With r2SCAN+rVV10, we obtain for amorphous silicon potassium phosphorus sodium oxide (K/(Si+K+P+Na) = 0.3, P/(Si+K+P+Na) = 0.15, Na/(Si+K+P+Na) = 0.05) (remark: a learned potential made the glass) a volumetric mass density of 2.29 g cm⁻³. Calculations on intermetallic FePt2Cu [I4/mmm, no. 139] with r2SCAN yield a crystal density of 15.46 g cm⁻³, an energy above the convex hull of competing phases of -60 meV atom⁻¹, a cohesive energy (E_coh) of 5.29 eV atom⁻¹ and an electronic density of states at the Fermi level N(EF) of 0.40 per eV per atom. Experiment gives FePt2Cu (tulameenite, P4/mmm) a density of 15.21 g/cm³.